DFT results

compound, space group, functional, unit cell volume (20 atoms) [Å³]
BaCaFeN2, C2/m, r2SCAN meta-GGA, 393.4